Calculated properties

[GFN1-xTB (tight binding)] SnGe3Si6 (R3m): min. optical phonon freq. at Γ (imag. as negative) = 32.56 cm-1
[PET-OMat-S (machine-learned potential)] LaTiNi2Ge2 (P-3m1): min. optical phonon freq. at Γ (imag. as negative) = 91.93 cm-1
[r2SCAN meta-GGA] CdZn3Se3Te (Cm), uniaxially strained by +3% along [001], zero transverse strain: min. optical phonon freq. at Γ (imag. as negative) = 34.71 cm-1
[GGA-PBEsol] Rh2Ga2Ge (P-3m1): min. optical phonon freq. at Γ (imag. as negative) = 122.6 cm-1, ρab (phonon-limited, 300 K) = 26.88 μΩ·cm, ρph(300 K) along c = 42.30 μΩ·cm, total EPC strength λ = 0.834, electron mean free path at 300 K = 3.434 nm
[GGA-PBEsol] Ba5AsP7 (Cm): min. optical phonon freq. at Γ (imag. as negative) = 27.25 cm-1
[Vashishta (force field)] wurtzite indium phosphide, +3% shear, axes [11-20] and [0001]: min. optical phonon freq. at Γ (imag. as negative) = 71.60 cm-1
[r2SCAN meta-GGA] CaAlF6 (Fm-3m) (remark: doubtful): min. optical phonon freq. at Γ (imag. as negative) = 37.55 cm-1
[GGA-PBEsol] PdCuIn4 (P4/mmm): min. optical phonon freq. at Γ (imag. as negative) = 76.51 cm-1, ρab (phonon-limited, 300 K) = 5.969 μΩ·cm, ρph(300 K) along c = 6.899 μΩ·cm, total EPC strength λ = 0.310, electron mean free path at 300 K = 17.18 nm
[GGA-PBEsol] Nowotny–Juza lithium zinc nitride, +1% [111] uniaxial strain: min. optical phonon freq. at Γ (imag. as negative) = 326.2 cm-1, orientation-averaged phonon thermal conductivity at 300 K = 14.55 W m⁻¹ K⁻¹, phonon thermal conductivity perpendicular to the c-axis at 300 K = 14.62 W m⁻¹ K⁻¹, c-axis phonon thermal conductivity κph at T = 300 K = 14.43 W m⁻¹ K⁻¹, direction-averaged lattice contribution to the thermal conductivity at 300 K with every element isotopically pure = 16.98 W m⁻¹ K⁻¹
[GGA-PBEsol] SrMgGaGe2 (I-4m2): min. optical phonon freq. at Γ (imag. as negative) = 85.00 cm-1, ρab (phonon-limited, 300 K) = 59.37 μΩ·cm, ρph(300 K) along c = 15.62 μΩ·cm, total EPC strength λ = 0.564, electron mean free path at 300 K = 6.158 nm
[GGA-PBEsol] Ti2SiGe (Cmmm): min. optical phonon freq. at Γ (imag. as negative) = 69.12 cm-1
[SOGGA11] TiCu2Al (F-43m): min. optical phonon freq. at Γ (imag. as negative) = 165.8 cm-1
[r2SCAN meta-GGA] Ag2ZnGeSe2Te2 (C2): min. optical phonon freq. at Γ (imag. as negative) = 35.05 cm-1
[PET-OMat-S (machine-learned potential)] Ba4Pt2ZnCuSb4 (Imm2), uniaxially strained by -3% along [001], zero transverse strain: min. optical phonon freq. at Γ (imag. as negative) = 34.80 cm-1
[GGA-PBEsol] CaLaNiCu (Amm2), -1.5% [001] uniaxial strain: min. optical phonon freq. at Γ (imag. as negative) = 85.43 cm-1
[r2SCAN meta-GGA] cesium lead bromide (Cmcm), under biaxial strain of +2.4% in the (010) plane: min. optical phonon freq. at Γ (imag. as negative) = 23.43 cm-1, average high-frequency dielectric constant = 3.821, isotropically averaged refractive index n(λ → ∞) = 1.955
[rVV10] Sn4TiS4Se6 (P3m1), +2.25% biaxial strain parallel to (0001), zero out-of-plane strain: min. optical phonon freq. at Γ (imag. as negative) = -87.36 cm-1
[GGA-PBEsol] Ca2H2BrI (P4mm): min. optical phonon freq. at Γ (imag. as negative) = 67.09 cm-1, average high-frequency dielectric constant = 4.407, isotropically averaged refractive index n(λ → ∞) = 2.099, signed birefringence (nε − nω) = -0.043
[GGA-PBEsol] KLi2LaBi2 (P-3m1): min. optical phonon freq. at Γ (imag. as negative) = 63.36 cm-1
[GGA-PBEsol] NiIr7 (Fm-3m): min. optical phonon freq. at Γ (imag. as negative) = 92.05 cm-1
[HSE06 hybrid DFT] TaNbGe (Fmmm): min. optical phonon freq. at Γ (imag. as negative) = 38.99 cm-1
[r2SCAN meta-GGA] L12 TiPd3, +1.5% [111] uniaxial strain: min. optical phonon freq. at Γ (imag. as negative) = 126.9 cm-1
[GGA-PBEsol] Mg3Cd3Se2Te4 (P3m1), under biaxial strain of -0.5% in the (0001) plane: min. optical phonon freq. at Γ (imag. as negative) = 19.92 cm-1
[HSE06 hybrid DFT] Ta4CuAu2 (Cmmm), using the Ta4CuNi2 cell parameters: min. optical phonon freq. at Γ (imag. as negative) = 83.86 cm-1
[HSE06 hybrid DFT] YZrZn4 (F-43m), on the lattice of YZrAl4: min. optical phonon freq. at Γ (imag. as negative) = 70.04 cm-1
[DFT-LDA] CuZnIn (F-43m), using the PtZnIn cell parameters: min. optical phonon freq. at Γ (imag. as negative) = 104.2 cm-1
[r2SCAN meta-GGA] ScAgIn2 (Fm-3m): min. optical phonon freq. at Γ (imag. as negative) = 82.33 cm-1
[HSE06 hybrid DFT] Mg2ScCu (I4/mmm): min. optical phonon freq. at Γ (imag. as negative) = 67.98 cm-1
[PET-MAD-S 1.6 (machine-learned potential)] SrPdF6 (R-3m): min. optical phonon freq. at Γ (imag. as negative) = -96.02 cm-1
[HSE06 hybrid DFT] ordered CdS0.2Te0.8 (I-4), +3.38% shear, axes [001] and [110]: min. optical phonon freq. at Γ (imag. as negative) = 43.54 cm-1
[GGA-PBEsol] SiGe13 (I-4m2): min. optical phonon freq. at Γ (imag. as negative) = 49.16 cm-1, orientation-averaged phonon thermal conductivity at 300 K = 31.76 W m⁻¹ K⁻¹, phonon thermal conductivity perpendicular to the c-axis at 300 K = 36.43 W m⁻¹ K⁻¹, direction-averaged lattice contribution to the thermal conductivity at 300 K with every element isotopically pure = 34.90 W m⁻¹ K⁻¹
[BEEF-vdW] SrPtSeO6 (P312): min. optical phonon freq. at Γ (imag. as negative) = 118.8 cm-1